DFT results

| crystal | symmetry | functional | result | experimental value |
|---|---|---|---|---|
| K2NaInSb2 | Ibam | PBE | ρ 3.58 g cm⁻³; decomposition energy ΔEd (compound minus competing phases) 13 meV atom⁻¹; cohesion energy 2.22 eV atom⁻¹ | K2NaInSb2 (phase not stated): density = 3.784 g/cm³ (calculated from X-ray cell) |
| TiNiPt2 | I4/mmm | PBE | ρ 14.43 g cm⁻³; decomposition energy ΔEd (compound minus competing phases) -29 meV atom⁻¹; cohesion energy 6.04 eV atom⁻¹; density of states at the Fermi level 0.60 per eV per atom | - |
| ZnWO2Cl4 | Cm | optB86b-vdW | ρ 3.94 g cm⁻³ | - |
| MoSi2O5(AsO4) | Ccc2 | r²SCAN+U | ρ 3.58 g cm⁻³ | - |